Calculated properties

Sn2HfBa3O9 (P4/mmm, #123) by MACE-MPA-0 (machine-learned potential) → unit cell volume (Z = 1) 220.7 Å³, volume per atom 14.72 Å³
Al5Pt4Ir (P4/mmm, #123) by HSE06 → unit cell volume (Z = 1) 141.7 Å³
NbTaTiC3 (P3m1, #156) by SevenNet-0 (machine-learned potential) → unit cell volume (Z = 1) 65.84 Å³
ScSmSi (I4/mmm, #139) by PBEsol → unit cell volume 281.9 Å³, number of formula units Z 4
PdNi3Sb3 (P2_1/m, #11) by r²SCAN+rVV10 → unit cell volume (56 atoms) 950.3 Å³, volume per atom 16.97 Å³
ScNi2Si2 (I4/mmm) by r²SCAN → unit cell volume 137.2 Å³, number of atoms in the cell 10
NaTl-type ZnLi by PBE+D4 → unit cell volume (16 atoms) 226.3 Å³
HfSn3O8 (P2) by PBE → unit cell volume (Z = 1) 148.8 Å³
LiSb2Te (P4/mmm, #123) by r²SCAN+rVV10 → unit cell volume 103.1 Å³, number of atoms in the cell 4
L21 Zn2AgAu by PBEsol → unit cell volume (16 atoms) 243.1 Å³
AuRb2F (R-3m, #166) by r²SCAN → unit cell volume (hexagonal axes, 12 atoms) 363.5 Å³
FeZnF4 (P2/c, #13) by r²SCAN+U → unit cell volume (Z = 2) 141.1 Å³
NiPdGe2 (P2_1/m, #11) by PBEsol → unit cell volume 116.1 Å³, number of formula units Z 2, volume per atom 14.51 Å³
GeTe2 (I4/mcm, #140) by HSE06 → unit cell volume (12 atoms) 333.0 Å³, volume per atom 27.75 Å³
RhIr2Fe (I-4m2, #119) by PBEsol → unit cell volume 106.0 Å³, number of formula units Z 2
Co5Fe2YB2 (Cmmm, #65) by r²SCAN → unit cell volume (20 atoms) 225.4 Å³, volume per atom 11.27 Å³
Fe3CrTi4 (P4/mmm, #123) by PET-OMat-S (machine-learned potential) → unit cell volume 105.8 Å³, number of atoms in the cell 8, volume per atom 13.22 Å³
Ga8Cu3Sc3 (Immm, #71) by r²SCAN → unit cell volume 446.9 Å³, number of formula units Z 2
NiRhCa (Imma, #74) by vdW-DF-cx → unit cell volume 192.5 Å³, number of atoms in the cell 12
Al2SrSi2 (P-3m1, #164) by PET-OMAD-S (machine-learned potential) → unit cell volume (5 atoms) 110.7 Å³, volume per atom 22.13 Å³
MoTi4Te4 (I4/m, #87) by PBEsol → unit cell volume 368.3 Å³, number of atoms in the cell 18
Y3Ca3As2PS3 (Cm, #8) by HISS → unit cell volume (24 atoms) 573.6 Å³
Sn3Mn4Sr4Ge (I4mm, #107) by r²SCAN (remark: not the ground state; doubtful) → unit cell volume 665.0 Å³, number of formula units Z 2
Mo4TaSi3 (I4/mcm, #140) by r²SCAN → unit cell volume (Z = 4) 465.9 Å³, volume per atom 14.56 Å³